Calculated properties

Within DFT-r2SCAN, the (0 1 0) surface of Co2N (#58) (terminated by a half layer of N, with Co beneath) is found to have a sphere-integrated magnetic moment of the topmost cobalt atoms of 1.42 μ_B.

Within r²SCAN+U, the (0 1 0) surface of mullite-type YMn2O5 (terminated by 2 O, with Y beneath) is found to have a sphere-integrated magnetic moment of the topmost manganese atoms of 3.66 μ_B.

Within r²SCAN+rVV10, the (110) surface of V2Te9 (C2/c) (ending in 2 Te over V) is found to have a sphere-integrated magnetic moment of the topmost vanadium atoms of 1.38 μ_B.

Within r²SCAN+rVV10, the (010) surface of C6H8MnO4 (C2/c) (ending in MnH2O2 over 2 H) is found to have a sphere-integrated magnetic moment of the topmost manganese atoms of 4.04 μ_B.

The (1 1 0) surface of Co3Ga2Al (#123) (Co3Ga2Al-terminated, with Co3Ga2Al beneath) was studied in DFT-r2SCAN, where its sphere-integrated magnetic moment of the topmost cobalt atoms equals 1.31 μ_B.

Within DFT-r2SCAN, the (2 0 1) surface of Nb2FeB2 (#127) (B-terminated, with Nb beneath) is found to have a sphere-integrated magnetic moment of the topmost iron atoms of 2.45 μ_B.

The (1 1 0) surface of Zr3Ga2 (#127) (terminated by a half layer of Zr, with Zr beneath) was studied in DFT-r2SCAN, where its sphere-integrated magnetic moment of the topmost zirconium atoms equals 0.68 μ_B.

The (1 0 0) surface of Pu3Si2 (#14) (Si-terminated, with Pu beneath) was studied in DFT-r2SCAN, where its sphere-integrated magnetic moment of the topmost plutonium atoms equals 5.09 μ_B.

Within DFT-r2SCAN, the (10-11) surface of La5Sn3 (#193) (La-terminated, with Sn beneath) is found to have a sphere-integrated magnetic moment of the topmost lanthanum atoms of 0.27 μ_B.

Within DFT-r2SCAN, the (100) surface of YMnSe3 (Pnma) (ending in Se over Y) is found to have a sphere-integrated magnetic moment of the topmost manganese atoms of 4.02 μ_B.

The (100) surface of Sr2IrO5 (Pnma) (ending in SrO2 (out of SrIrO2) over O, Ir (out of SrIrO2) and O) was studied in DFT-r2SCAN, where its sphere-integrated magnetic moment of the topmost iridium atoms equals 0.95 μ_B.

The (110) surface of V4SiSb2 (I4/mcm) (ending in half a plane of Sb over 2 V) was studied in DFT-r2SCAN, where its sphere-integrated magnetic moment of the topmost vanadium atoms equals 1.43 μ_B.

The (01-11) surface of Rb2NbF6 (P-3m1) (ending in 2 F over F) was studied in DFT-r2SCAN, where its sphere-integrated magnetic moment of the topmost niobium atoms equals 0.47 μ_B.

Within r²SCAN+U, the (1 0 0) surface of CoAl2O4 (#227) (terminated by a half layer of Co, with 2 O beneath) is found to have a sphere-integrated magnetic moment of the topmost cobalt atoms of 2.46 μ_B.

Within DFT-r2SCAN, the (2 1 0) surface of NbCoAs (#62) (As-terminated, with Nb beneath) is found to have a sphere-integrated magnetic moment of the topmost cobalt atoms of 1.31 μ_B.

The (0 1 2) surface of C20H28N8Na2NiO6 (#2) (terminated by N (out of NH), with H (out of 3 H), C (out of C2O), H (out of CNH), CN (out of C2NH2), H (out of CH), C (out of CH), CH2 (out of C2NH2), OH, CN (out of CNH), CO (out of C2O), 2 H (out of 3 H), Na, H (out of NH) and C beneath) was studied in r²SCAN+rVV10, where its sphere-integrated magnetic moment of the topmost nickel atoms equals 1.64 μ_B.

Within DFT-r2SCAN, the (10-10) surface of U2N2Se (#164) (terminated by a half layer of UN, with a half layer of UN and Se beneath) is found to have a sphere-integrated magnetic moment of the topmost uranium atoms of 1.57 μ_B.

Within r²SCAN+U, the (0 0 1) surface of Ba6Mn5O16 (#64) (terminated by a half layer of O, with Mn beneath) is found to have a sphere-integrated magnetic moment of the topmost manganese atoms of 2.35 μ_B.

Within DFT-r2SCAN, the (010) surface of Sc5Al (Cmmm) (ending in Sc over Sc and ScAl) is found to have a sphere-integrated magnetic moment of the topmost scandium atoms of 0.01 μ_B.

Within DFT-r2SCAN, the (10-11) surface of Chevrel-phase YbMo6S8 (terminated by a half layer of Yb, with S beneath) is found to have a sphere-integrated magnetic moment of the topmost ytterbium atoms of 0.37 μ_B.

Within r²SCAN+U, the (1 1 1) surface of MnSc2O4 (#227) (terminated by a half layer of Sc, with Mn beneath) is found to have a sphere-integrated magnetic moment of the topmost manganese atoms of 3.77 μ_B.

Within r²SCAN+U, the (0 0 1) surface of orthorhombic perovskite NaUO3 (terminated by 2 O, with O beneath) is found to have a sphere-integrated magnetic moment of the topmost uranium atoms of 0.81 μ_B.

Within r²SCAN+U, the (0 1 0) surface of VB2O4 (#15) (VO2-terminated, with 2 B beneath) is found to have a sphere-integrated magnetic moment of the topmost vanadium atoms of 2.14 μ_B.

Within DFT-r2SCAN, the (010) surface of Cs3Yb(SO4)3 (Cc) (ending in Cs (out of CsO) over O (out of CsO) and Cs) is found to have a sphere-integrated magnetic moment of the topmost ytterbium atoms of 0.93 μ_B.